NbMoB3 (Cmcm, no. 63) by DFT-r2SCAN => shear modulus G 217 GPa, E 527 GPa, Poisson's ratio σ 0.21, density 7.61 g/cm3, inverse volume compressibility 307 GPa, A^U 0.14
monoclinic ZrO2 (P21/c), Hf on Zr's site next to Si on Zr's site by DFT-HSE06 (remark: some electrons of Hf_Zr–Si_Zr(-2) may be the host's own) => (-/2-) level relative to the valence band maximum 4.83 eV, (-/2-) level's depth below the conduction band minimum 0.38 eV
Sr4Y2Cu4Fe2O15 (Fmmm) by r2SCAN+U => average net Bader charge per Sr atom 1.63 e, average net Bader charge per Y atom 2.24 e, average net Bader charge per Cu atom 1.13 e, average net Bader charge per Fe atom 1.84 e, average net Bader charge per O atom -1.28 e
(1 0 0)-oriented HoZn3 surface (Pnma, no. 62), Zn termination above Zn by DFT-r2SCAN => outward relaxation of surface Zn atoms relative to the slab center -0.25 Å
(10-10)-oriented Y6FeSb2 surface (P-62m, no. 189), Y termination above Sb and Y by r2SCAN+rVV10 => outward relaxation of surface Y atoms relative to the slab center -0.21 Å
Al3Se2S (P3m1) by r2SCAN+D3(BJ) => atomic volume 23.7 Å3/atom
Ti2VZn (P4/mmm, no. 123) by DFT-r2SCAN => net magnetization 0.60 μB per atom
Ba4Rh3C5 (C2/m, no. 12) by DFT-r2SCAN => width of the photon-energy range with indefinite permittivity 0.37 eV, CIE 1976 a,b chroma 5, color coordinate L* 67.6, CIE a* -5, b* (yellowness/blueness) 1, lowest plasma energy E_p over electric-field directions 0.59 eV